First-principles data

monoclinic La-Fe-Zn compound La4FeZn (C2/c, No. 15)
functional: r2SCAN
states at the Fermi level per eV per atom of its element (La 5d): 0.87
states at the Fermi level per eV per atom of its element (La 4f): 0.099
states at the Fermi level per eV per atom of its element (Fe 3d): 0.78
states at the Fermi level per eV per atom of its element (Zn 3d): 0.011

cubic Sc-Pd-Zn-Ga compound ScPdZnGa (F-43m, No. 216)
functional: r2SCAN
nearest neighbours (Pd–Zn): 2.73 Å
nearest neighbours (Sc–Ga): 2.73 Å
nearest neighbours (Sc–Zn): 2.73 Å

monoclinic barium cobalt bromide Ba2CoBr6 (P2_1/c, No. 14)
functional: r2SCAN+U+rVV10
Neel temperature: 3.1 K
mean field temperature: 4.1 K
Curie Weiss temperature: -4.8 K
magnon bandwidth: 0.77 meV
fastest magnon speed: 0.59 km/s
slowest magnon speed: 0.33 km/s

P-3c1 Mg4Ta2O9(0001) on P63/mmc Al5C3N(0001)
functional: r2SCAN+rVV10 with HSE06 band edges
valence offset (film less substrate): -2.57 eV
conduction offset (film less substrate): 1.01 eV

orthorhombic Ru1 S1 Se1 (Pmn2_1, No. 31)
functional: r2SCAN
strongest infrared line: 311 cm-1
strongest infrared line's intensity: 202 km/mol
total infrared intensity: 989 km/mol
highest polar longitudinal frequency: 398 cm-1

monoclinic NiH4I2O10·6H2O (P2_1/c, No. 14)
functional: r2SCAN+rVV10
other spins edge below the valence band top: 0.28 eV
other spins edge above the conduction band bottom: 0.00 eV

tetragonal calcium tin selenide CaSnSe2 (P4/mmm, No. 123)
functional: HSE06
calculated band gap: 0.0 eV

tetragonal Li8 N2 Se1 (I4_1md, No. 109), electrons in the conduction band
functional: HSE06 + SOC
Seebeck coefficient at 900 K (doping 1e+18 per cm³): -513 μV/K
Seebeck coefficient at 900 K (doping 1e+19 per cm³): -318 μV/K
Seebeck coefficient at 900 K (doping 1e+20 per cm³): -155 μV/K